DFT results

With DFT-r2SCAN, we obtain for La₃Zn₂Al₃ in #63 a CIELAB lightness of 81, an a* (CIELAB colour) of -1, a b* coordinate in CIELAB colour space of 0.00 and a CIELAB chroma of 1. With DFT-r2SCAN, we obtain for Sr₃YZn₄ in #123 an avg. Bader vol. (Sr) of 21.8 Å³, an avg. Bader vol. (Y) of 18.5 Å³ and an avg. Bader vol. (Zn) of 33.7 Å³. Calculations on La6FeSn2S14 in P3 with r2SCAN shifted to the HSE06 gap yield a lowest photon energy with direct absorption coefficient α_dir ≥ 1 μm⁻¹ of 3.49 eV, a calculated onset–gap separation (E_onset − E_gap) of 0.85 eV, a lowest photon energy with direct absorption coefficient α_dir ≥ 10 μm⁻¹ of 4.29 eV, a direct absorption coefficient at 589 nm of 0.00 per μm and a photovoltaic efficiency limit of a 0.5 μm film from direct optical transitions of 1.3 %. Calculations on CSb₃ in #12 with r2SCAN+rVV10 yield a theoretical density of 5.95 g/cm^3, a decomposition energy (negative if stable) of 666 meV per atom, a cohesive energy of 3.36 eV atom⁻¹ and a density of states at the Fermi level of 0.33 per eV per atom. Calculations on Ca₃Ni in #63 with r2SCAN+rVV10 yield a nearest-neighbour Ca–Ni distance of 2.85 angstrom. Calculations on Fm-3m Al(111) on Fd-3m LuIr2(110) with r2SCAN+rVV10 yield a work of separation W_sep of 4.26 J/m^2, a shortest film–substrate distance of 2.38 angstrom and a Φ(Al) − Φ(LuIr₂) of -0.567 eV. Calculations on electron transport in inverse spinel zinc orthostannate in #74 with HSE06 with spin–orbit coupling yield a Seebeck coefficient (1e+18 cm⁻³ doping, 300 K) of -322 uV/K, a Seebeck coefficient (1e+19 cm⁻³ doping, 300 K) of -142 uV/K and a Seebeck coefficient (1e+20 cm⁻³ doping, 300 K) of -38 uV/K. Calculations on K₃AuO₂ in #72 with DFT (LDA) yield a ΔE_f of -1.29 eV atom⁻¹. Calculations on a Rh₂Si contact to AlAs(110) with DFT-r2SCAN yield an areal energy density of the interface of 0.62 J/m^2. Calculations on VRh4Zn3 in R-3m with DFT-r2SCAN yield a CIELAB lightness of 83, an a* (CIELAB colour) of 2, a b* coordinate in CIELAB colour space of -2 and a CIELAB chroma of 2. Calculations on a LaNi₂Si₂(101) slab in #139 (top layer Si, then Ni) with DFT-r2SCAN yield a surface formation energy of 1.44 J/m^2. With r2SCAN+U, we obtain for a Co₂IrO₆(001) slab in #136 (top layer CoO₂, then IrO₂, from the bulk band edges) a VBM depth below vacuum of 5.68 eV. Calculations on FeVF₆ in #148 with r2SCAN+U and HSE06 yield a maximum polar-mode LO frequency ω_LO of 675 1/cm. Calculations on RbPaN₂ in #166 with r2SCAN shifted to the HSE06 gap with spin–orbit coupling yield a n_⊥c (λ = 589 nm) of 2.62 and a refractive index along the c axis at 589 nm of 2.23. With DFT-r2SCAN, we obtain for ThCmO₄ in #141 a formation energy relative to the convex hull of 22 meV per atom, a cohesive energy of 7.10 eV atom⁻¹, a theoretical density of 10.81 g/cm^3, a total magnetic moment of 0.00 μB per formula unit and a ΔH_f (incl. SOC) of -3.613 eV atom⁻¹. Calculations on Bi₃O₃S in #148 with DFT-r2SCAN yield an avg. Bader vol. (Bi) of 23.9 Å³, an avg. Bader vol. (O) of 13.9 Å³ and an avg. Bader vol. (S) of 27.7 Å³. Calculations on AuGeP in #156 with DFT-r2SCAN yield a density of electronic states g(E) within roughly 0.2 eV on either side of the Fermi level of 0.349 states/eV per atom, a ⟨v_F⟩ of 10.51 10⁵ m/s, a G_VRH of 30.68 GPa, a Hill-averaged Young's modulus of 83.79 GPa, a C11 of 152.1 GPa and a C12 of 67.40 GPa. With DFT-r2SCAN, we obtain for PdAg6Au5 in Immm a product of resistivity and electron mean free path along the least favourable axis of 12.9 ×10⁻¹⁶ Ω m². Calculations on Sr2AuGa3Al4 in P-4m2 with DFT-r2SCAN yield a mean interband ε″ (800–2500 nm) of 25. With DFT-r2SCAN, we obtain for K₅Li₂EuF₁₀ in #62 (at T = 300 K) a frequency below which phonons contribute 50% of κ_L in 100 nm grains of 46 1/cm and a frequency below which phonons contribute 90% of κ_L in 100 nm grains of 137 1/cm. Calculations on Ni₂P (dinickel phosphide) in #189 with DFT-r2SCAN yield an elastic tensor component C11 of 289 GPa, an elastic tensor component C12 of 196 GPa, an elastic tensor component C13 of 165 GPa, an elastic tensor component C33 of 262 GPa and an elastic tensor component C44 of 33.5 GPa. With DFT-r2SCAN, we obtain for La₂Hf₂O₅Se₂ in #139 a ⟨ħω_LO⟩ of 55 meV. With DFT-r2SCAN, we obtain for Ca₂NiCu in #38 an imaginary part of the interband dielectric function at 0.5 eV of 37, an imaginary part of the interband dielectric function at 0.75 eV of 40, an imaginary part of the interband dielectric function at 1 eV of 24, an imaginary part of the interband dielectric function at 1.25 eV of 18, an imaginary part of the interband dielectric function at 1.5 eV of 17 and an imaginary part of the interband dielectric function at 2 eV of 15. Calculations on TaP in I41md with DFT (LDA) yield a volume of 15.2 A^3/atom. With DFT-HSE06, we obtain for CuHg₂AlS₄ in #121 a calculated bandgap of 1.41 eV. With r2SCAN+rVV10, we obtain for a-Sb₅₅In₁₃Se₃₂ (remark: a learned potential made the glass) a mass per unit volume of 5.87 g/cm^3. Calculations on neutral Ru on the Co site (Ru(Co)) in MgRuCoSi in #216 (32-atom supercell, referenced to the pure elements) with r2SCAN+rVV10 yield a defect formation energy of -0.05 eV. Calculations on Si substituting for La (Si(La)) in hexagonal lanthanum oxide with DFT-r2SCAN yield a metastable (1+/0) CTL above the VBM of 3.97 eV and a metastable (0/1-) CTL above the VBM of 3.93 eV. Calculations on Zn₅HgSe₃Te₃ in #156 (at a pressure of 0.5 GPa) with DFT-r2SCAN yield an a-axis lattice constant of 4.203 angstrom, a lattice constant c of 20.77 angstrom, a theoretical density of 5.995 g/cm^3, an average nearest-neighbor distance ⟨d_NN⟩ of 2.525 angstrom, a shortest Hg nearest-neighbour distance of 2.652 angstrom and a maximum first-shell bond length around mercury of 2.788 angstrom. Calculations on Sr2WTiO6 in C2/m (-2.4% uniaxial strain along [100], other dimensions held) with DFT-r2SCAN yield a calculated bandgap of 0.00 eV. With r2SCAN+rVV10, we obtain for C₂₁H₁₅BrN₂S in #2 a 2p-projected electron count per C site in the occupied bands of 2.8, a band center ε_2p − E_VBM of occupied C states of -5.49 eV, a 1s-projected electron count per H site in the occupied bands of 0.7, a band center ε_1s − E_VBM of occupied H states of -6.58 eV, a 2p-projected electron count per N site in the occupied bands of 3.4 and a band center ε_2p − E_VBM of occupied N states of -5.18 eV. Calculations on Ca₆AgZn₅ in #65 with DFT-r2SCAN yield an average partial charge on calcium by Bader partitioning of 1.30 e, an average partial charge on silver by Bader partitioning of -1.41 e and an average partial charge on zinc by Bader partitioning of -1.28 e.